{"formula": "GeB4O7", "sg": "Pmn21", "case": "electrons", "xc": "HSE06 + spin-orbit coupling", "Seebeck coefficient α for a doping density of 1e+18/cm³ at 300 K [μV/K]": -471, "Seebeck coefficient α for a doping density of 1e+19/cm³ at 300 K [μV/K]": -276, "Seebeck coefficient α for a doping density of 1e+20/cm³ at 300 K [μV/K]": -111, "Seebeck coefficient α for a doping density of 1e+21/cm³ at 300 K [μV/K]": -21}
{"formula": "zinc-blende InSb", "case": "under uniaxial strain of +3.6% in the [110] direction", "xc": "PBEsol", "lowest optical-branch frequency at the BZ center (negative for an imaginary mode) [cm⁻¹]": 168.3}